| Compound | Symmetry | Functional | Distance to the convex hull [meV per atom] | Cohesive energy [eV per atom] | Crystallographic density D_x [g/cm³] | Formation energy with SOC [eV per atom] |
|---|---|---|---|---|---|---|
| K2PaSb2Se6 | C2/m | r²SCAN+rVV10 | 39 | 3.80 | 4.91 | -1.017 |
| AcNaSiSe₄ | P2₁/m | r²SCAN+rVV10 | 0.0 | 4.36 | 5.10 | -1.415 |